DFT results

Formula & Symmetry & System & Theory & Remark & Result \\
\hline
olivine-type magnesium thioaluminate & - & vacant aluminum site (Va_{Al}), site 4a at 0 0 0, in the growth that favours it most & r2SCAN with HSE06 band edges & - & formation energy in the +3 charge state with the Fermi level at the valence band maximum 0.60 eV; formation energy in the +2 charge state with the Fermi level at the valence band maximum 1.16 eV; formation energy in the +1 charge state with the Fermi level at the valence band maximum 2.03 eV; formation energy in the -1 charge state with the Fermi level at the valence band maximum 4.30 eV; formation energy in the -2 charge state with the Fermi level at the valence band maximum 6.18 eV; formation energy in the -3 charge state with the Fermi level at the valence band maximum 8.44 eV \\
BaZn2Si2O7 & Cmcm, No. 63 & vacant barium site (Va_{Ba}), in the growth that favours it most & r2SCAN with HSE06 band edges & further charges may be stable & formation energy in the -1 charge state with the Fermi level at the valence band maximum 5.53 eV; formation energy in the -2 charge state with the Fermi level at the valence band maximum 7.42 eV \\
rutile germanium(IV) oxide & P42/mnm, No. 136 & sulfur-for-oxygen substitution (S_{O}), in the growth that favours it most & r2SCAN with HSE06 band edges & further charges may be stable & formation energy in the 0 charge state with the Fermi level at the valence band maximum 3.98 eV \\
Sr2CaWO6 & P21/c & La on Ca's site, in the growth that favours it most & r2SCAN with HSE06 band edges & further charges may be stable & formation energy in the +2 charge state with the Fermi level at the valence band maximum -3.10 eV; formation energy in the +1 charge state with the Fermi level at the valence band maximum -3.26 eV \\